First-principles data

Calculations on SnGeF₆ (P3) with r²SCAN yield an E_f of -2.56 eV atom⁻¹.
Calculations on Sr2PtGaGe2 (P-6m2) with r2SCAN+rVV10 yield an E_f of -0.79 eV atom⁻¹.
With r²SCAN, we obtain for LaWN₃ (Cmcm) an E_f of -1.19 eV atom⁻¹.
With r2SCAN+rVV10, we obtain for KSrTa₂O₆ (P4/mmm) an E_f of -3.13 eV atom⁻¹.
With r2SCAN+D4, we obtain for ThTeClF (P2₁/m) an E_f of -2.67 eV atom⁻¹.
With GGA-PBE, we obtain for PrBS₃ (Pna2₁) an E_f of -1.26 eV atom⁻¹.
With LDA, we obtain for Mo2CSi (P-6m2) an E_f of -0.17 eV atom⁻¹.
With r²SCAN, we obtain for CsZr₂N₃ (I4/mmm) an E_f of -1.41 eV atom⁻¹.